KNa2CrF6 (P4mm) was studied in r²SCAN+U, where its magnetic moment equals 0.00 μB per formula unit. Within r²SCAN, Na$_{2}$Fe$_{2}$Ge$_{2}$O$_{7}$ (Ama2, #40) is found to have a magnetic moment of 0.00 μB/formula unit. Within HSE, UNi2Si2 (P4/nmm) (remark: not the ground state) is found to have a net moment of 2.19 μB per formula unit. ZrVN$_{2}$ (P4/mmm, #123) was studied in GGA-PBE (remark: another spin order may be lower), where its total spin moment equals 1.38 μB per formula unit. Within WC, Nb2ZrTiO8 (I4/mmm) is found to have a magnetic moment per formula unit of 0.45 μB. Within DFT-LDA, CoPd$_{3}$ (Cmmm, #65) (remark: another spin order may be lower) is found to have a total spin moment of 2.99 μB per formula unit. Within r²SCAN, pure-silica chabazite (SiO$_{2}$) (R$\bar{3}$m, #166) is found to have a net moment of 0.00 μB per formula unit. Within GGA-PBEsol, Mg2NiO3 (P-3m1) is found to have a total spin moment of 2.00 μB per formula unit. Within r²SCAN+rVV10, TiZrVTe6 (Cm) (remark: another spin order may be lower) is found to have a magnetic moment per formula unit of 1.86 μB. Ca$_{4}$GaAl (F$\bar{4}$3m, #216) was studied in r²SCAN, where its net magnetic moment equals 0.98 μB per formula unit. Mn$_{3}$FeGe$_{2}$O$_{8}$ (Imma, #74) was studied in r²SCAN (remark: another spin order may be lower), where its magnetic moment per formula unit equals 0.99 μB. Within r²SCAN, SrLa8Co4 (I4/m) is found to have a total spin moment of 0.00 μB per formula unit.